| formula | space group | functional | frequency of the most intense IR-active phonon [cm⁻¹] | maximum IR mode intensity [km/mol] | total infrared intensity [km/mol] | highest polar longitudinal optical phonon frequency [cm⁻¹] |
|---|---|---|---|---|---|---|
| LaYZn2As2O2 | P4mm | DFT (r2SCAN) | 325 | 2951 | 6482 | 544 |
| Ba2Mg2Sb3 | C2/m | r2SCAN+rVV10 and r2SCAN | 209 | 304 | 1599 | 263 |
| CaSc2Te4 | P2/m, monoclinic | r2SCAN+rVV10 and r2SCAN | 174 | 827 | 3174 | 265 |
| W2O3(PO4)2 | Pnma | DFT (r2SCAN) | 929 | 5295 | 21089 | 1253 |